Simulation summary

At the r2SCAN+rVV10 shifted to the HSE06 gap level, Y2ScIn3Se6 in C2/m, no. 12 shows a theoretical optical absorption onset relative to Eg of 1.03 eV, a photon energy at which the direct absorption coefficient reaches 10 μm⁻¹ of 2.51 eV, an α at 589 nm (direct transitions only) of 2.0 per μm and an ideal solar cell efficiency for a 0.5 μm thick absorber with direct absorption only of 10.8 %.
At the r2SCAN+U shifted to the HSE06 gap level, UMoO5 in Pcca, no. 54 shows a theoretical optical absorption onset relative to Eg of 0.13 eV, a photon energy at which the direct absorption coefficient reaches 10 μm⁻¹ of 2.31 eV, an α at 589 nm (direct transitions only) of 0.00 per μm and an ideal solar cell efficiency for a 0.5 μm thick absorber with direct absorption only of 18.0 %.
According to r2SCAN+rVV10 shifted to the HSE06 gap, RbLi2ScSb2 in P-3m1, no. 164 has a theoretical optical absorption onset relative to Eg of 0.18 eV, a photon energy at which the direct absorption coefficient reaches 10 μm⁻¹ of 1.26 eV, an α at 589 nm (direct transitions only) of 32 per μm and an ideal solar cell efficiency for a 0.5 μm thick absorber with direct absorption only of 26.5 %.
At the r2SCAN+rVV10 shifted to the HSE06 gap level, C30H24N6 in P-1, no. 2 shows a theoretical optical absorption onset relative to Eg of 0.03 eV, a photon energy at which the direct absorption coefficient reaches 10 μm⁻¹ of 2.59 eV, an α at 589 nm (direct transitions only) of 0.00 per μm and an ideal solar cell efficiency for a 0.5 μm thick absorber with direct absorption only of 10.4 %.
At the r2SCAN+rVV10 shifted to the HSE06 gap level, RbBi3S5 in Pnma, no. 62 shows a theoretical optical absorption onset relative to Eg of 0.21 eV, a photon energy at which the direct absorption coefficient reaches 10 μm⁻¹ of 2.60 eV, an α at 589 nm (direct transitions only) of 0.20 per μm and an ideal solar cell efficiency for a 0.5 μm thick absorber with direct absorption only of 16.6 %.
At the r2SCAN+rVV10 shifted to the HSE06 gap level, K2MgThTe4 in P2/m, no. 10 shows a theoretical optical absorption onset relative to Eg of 0.57 eV, a photon energy at which the direct absorption coefficient reaches 10 μm⁻¹ of 2.81 eV, an α at 589 nm (direct transitions only) of 0.44 per μm and an ideal solar cell efficiency for a 0.5 μm thick absorber with direct absorption only of 14.0 %.
At the r2SCAN+U shifted to the HSE06 gap level, SrVO3 in P4/mbm, no. 127 shows a theoretical optical absorption onset relative to Eg of 1.19 eV, a photon energy at which the direct absorption coefficient reaches 10 μm⁻¹ of 2.73 eV, an α at 589 nm (direct transitions only) of 0.050 per μm and an ideal solar cell efficiency for a 0.5 μm thick absorber with direct absorption only of 6.0 %.
At the r2SCAN+U shifted to the HSE06 gap level, Mg2CrNb2O8 in C2/c, no. 15 shows a theoretical optical absorption onset relative to Eg of 0.05 eV, a photon energy at which the direct absorption coefficient reaches 10 μm⁻¹ of 2.16 eV, an α at 589 nm (direct transitions only) of 4.6 per μm and an ideal solar cell efficiency for a 0.5 μm thick absorber with direct absorption only of 25.6 %.
At the r2SCAN shifted to the HSE06 gap + SOC level, HgInAlTe4 in I-4, no. 82 shows a theoretical optical absorption onset relative to Eg of 0.11 eV, a photon energy at which the direct absorption coefficient reaches 10 μm⁻¹ of 2.33 eV, an α at 589 nm (direct transitions only) of 4.2 per μm and an ideal solar cell efficiency for a 0.5 μm thick absorber with direct absorption only of 27.8 %.
According to r2SCAN+rVV10 shifted to the HSE06 gap, C22H30O4S2Si2 in P-1, no. 2 has a theoretical optical absorption onset relative to Eg of 0.00 eV, a photon energy at which the direct absorption coefficient reaches 10 μm⁻¹ of 3.25 eV and an α at 589 nm (direct transitions only) of 0.00 per μm.
At the r2SCAN+U shifted to the HSE06 gap level, SrVO(PO4) in C2/c, no. 15 shows a theoretical optical absorption onset relative to Eg of 0.34 eV, a photon energy at which the direct absorption coefficient reaches 10 μm⁻¹ of 2.66 eV, an α at 589 nm (direct transitions only) of 0.00 per μm and an ideal solar cell efficiency for a 0.5 μm thick absorber with direct absorption only of 8.1 %.
According to r2SCAN shifted to the HSE06 gap, KCr3S3 in P63/m, no. 176 has a theoretical optical absorption onset relative to Eg of 0.01 eV, a photon energy at which the direct absorption coefficient reaches 10 μm⁻¹ of 2.13 eV and an ideal solar cell efficiency for a 0.5 μm thick absorber with direct absorption only of 25.3 %.